With HSE06, we obtain for Ga substituting for Mg (site 2 of 2) in beta-MgMoO4 (C2/m) (12.5% Ga) (remark: doubtful: differences from other cells or methods may come from unequal k-meshes, smearings or other settings) a largest on-site spin moment of 0.481 Bohr magnetons.

Calculations on a copper-on-indium antisite defect in monoclinic CuInO₈W₂ (No. 15) with HSE06 (remark: further charges may be stable) yield a double acceptor level (-1/-2) above E_v of 0.90 eV and a double acceptor level (-1/-2) below E_c of 0.78 eV.

With r²SCAN, we obtain for orthorhombic In₅Pt₂Y (No. 71) an In 5p electron count per atom (filled states) of 2.1 and a DOS-weighted average of E − E_F over occupied In 5p states of -3.83 eV.

With r²SCAN, we obtain for monoclinic B₂Pd₃Pt (No. 6) a real relative permittivity (n² − k²) at 633 nm of 4.6 and an imaginary part of the dielectric constant at a wavelength of 633 nm of 16.

Calculations on a F4̄3m BN(100)/I4mm Pb₂ZrTiO₆(110) [perovskite (100)] junction with r²SCAN+rVV10 with HSE06 band edges yield a valence band offset of BN with respect to Pb₂ZrTiO₆ of 0.89 eV.

With r²SCAN, we obtain for tetragonal Ga₂SSi (No. 122) (600 K) an ω at 50% κ_ph accumulation (100 nm grains) of 64 cm⁻¹ and an ω at 90% κ_ph accumulation (100 nm grains) of 128 cm⁻¹.

With derived from HSE06, and from the study of doping limits (r²SCAN, against HSE06's band edges), we obtain for monoclinic Ca₃N₂ (No. 12) a Fermi energy range ΔE_F between the two doping limits of 1.54 eV.

With r²SCAN with HSE06 band edges, we obtain for Si vacancy in SiC (P3m1) (site 1b at 1/3 2/3 0.2) an emission FWHM at 300 K for hole capture in charge state +1 of 0.40 eV.